r²SCAN run on LaAgSn2 (Cmcm) finished: occupation n_5d per La atom = 2.1, mean energy of the filled lanthanum 5d states measured from the Fermi level = -2.18 eV, occupation n_4f per La atom = 0.2, mean energy of the filled lanthanum 4f states measured from the Fermi level = -1.39 eV, occupation n_4d per Ag atom = 9.8, mean energy of the filled silver 4d states measured from the Fermi level = -5.44 eV
r2SCAN+SOC run on Sr₂SnF₈ (No. 12), hole carriers finished: thermopower S with 1e+18 carriers/cm³ at 900 K = 829 μV/K, thermopower S with 1e+19 carriers/cm³ at 900 K = 630 μV/K, thermopower S with 1e+20 carriers/cm³ at 900 K = 432 μV/K, thermopower S with 1e+21 carriers/cm³ at 900 K = 236 μV/K